Computed values

With r2SCAN, we obtain for SrZn2YTe4 in P2/m a volume of the conventional unit cell (Z = 1) of 238.3 Å³.
With r²SCAN+rVV10, we obtain for Bi3O4Cl in P4/mmm a volume of the conventional unit cell (8 atoms) of 137.4 Å³.
Calculations on Ta2OsIrGe2 in P-4m2 with PBE yield a unit cell volume of 109.8 Å³, a number of formula units Z of 1 and a volume per atom of 18.30 Å³.
With LDA, we obtain for Co2PtNiSi2 in P-4m2 a cell volume of 74.90 Å³ and a number of formula units Z of 1.
Calculations on In6MoO12 in R-3 with r2SCAN yield a cell volume V (hexagonal axes) of 700.5 Å³ and a number of atoms in the cell of 57.
With PBE+D3(BJ), we obtain for CaMg in Imma a unit-cell volume (Z = 8) of 502.0 Å³.
Calculations on pyrite-type magnesium fluoride with PET-OMAD-S (machine-learned potential) yield a conventional cell volume (Z = 4) of 121.3 Å³.
Calculations on CsRb2Mg2Cl7 in I4/mmm with r²SCAN+rVV10 yield a cell volume (Z = 2) of 652.6 Å³.
With SevenNet-l3i5+D3(BJ) (machine-learned potential), we obtain for LiO2Cl in P42/ncm a volume of the unit cell of 219.3 Å³ and a number of atoms in the cell of 16.
With rev-vdW-DF2, we obtain for TeSe in P1 a unit cell volume (Z = 3) of 173.8 Å³.
Calculations on LiCo4CuSi2 in P4/mmm with r2SCAN yield a unit cell volume of 81.84 Å³, a number of formula units Z of 1 and a volume per atom of 10.23 Å³.
Calculations on TiReSeTe3 in P3m1 with rVV10 yield a unit-cell volume of 157.2 Å³, a number of atoms in the cell of 6 and a volume per atom of 26.19 Å³.
Calculations on Zr4AsTe5 in C2/m with r2SCAN yield a volume of the conventional unit cell of 571.2 Å³, a number of formula units Z of 2 and a volume per atom of 28.56 Å³.
Calculations on LuSeCl in P21/c with PBE yield a volume of the unit cell (Z = 4) of 309.7 Å³.
With LDA, we obtain for defect chalcopyrite HgGa2S4 in I-4 a unit cell volume (14 atoms) of 302.1 Å³.
With r²SCAN0, we obtain for Ba7Sr8Mg(O2)16 in P1 a volume of the conventional unit cell (Z = 1) of 732.5 Å³ and a volume per atom of 15.26 Å³.
With MACE-MPA-0 (machine-learned potential), we obtain for Ti3Ag in Pm-3m a volume of the conventional unit cell (4 atoms) of 68.46 Å³ and a volume per atom of 17.12 Å³.
With optB86b-vdW, we obtain for K3Ta2AsSe11 in Cc a volume of the conventional unit cell (Z = 4) of 1869 Å³.
Calculations on HfRu4Pt in F-43m with PBEsol yield a cell volume V of 364.6 Å³, a number of formula units Z of 4 and a volume per atom of 15.19 Å³.
With PET-OMAD-S (machine-learned potential), we obtain for Sc2AlN3 in P-3m1 a unit cell volume (6 atoms) of 61.18 Å³.
Calculations on Ru2CoNi2 in C2/m with MACE-MPA-0 (machine-learned potential) yield a volume of the unit cell (10 atoms) of 124.0 Å³.
Calculations on NaLa(CO3)2 in Pmc21 with r2SCAN yield a cell volume of 239.4 Å³, a number of formula units Z of 2 and a volume per atom of 11.97 Å³.
With AM05, we obtain for AgBiP2S6 in P-1 (remark: it relaxed far from the starting structure) a conventional cell volume of 470.4 Å³, a number of atoms in the cell of 20 and a volume per atom of 23.52 Å³.
Calculations on Ca4Ti2SiGeO12 in I4/mmm with MACE-MPA-0+D3(BJ) (machine-learned potential) yield a unit cell volume of 428.8 Å³ and a number of atoms in the cell of 40.
With r2SCAN, we obtain for YCuTe2 in R3m a unit-cell volume (hexagonal axes) of 348.5 Å³ and a number of atoms in the cell of 12.
With PBE, we obtain for Nb2C (diniobium carbide) in P-3m1 a cell volume V (3 atoms) of 42.30 Å³.
With r²SCAN+rVV10, we obtain for C7H6AuCl3N2 in Cc a cell volume V of 1009 Å³ and a number of atoms in the cell of 76.
With MACE-MPA-0 (machine-learned potential), we obtain for Ba6ZnHg2In3 in Immm a conventional cell volume (Z = 2) of 904.3 Å³.
With HSE06+D3, we obtain for ZnGeC8O8N12H20Cl4 in P-1 a cell volume V (Z = 1) of 569.7 Å³.
With SevenNet-l3i5 (machine-learned potential), we obtain for ZnSnO3 in R32 a unit cell volume (hexagonal axes, Z = 6) of 357.5 Å³ and a volume per atom of 11.92 Å³.
With r2SCAN, we obtain for Sc8C2N3 in C2/m a cell volume V of 392.1 Å³ and a number of atoms in the cell of 26.
With MACE-MPA-0 (machine-learned potential), we obtain for RuRhFe2P4 in Pm a volume of the conventional unit cell (Z = 1) of 100.1 Å³.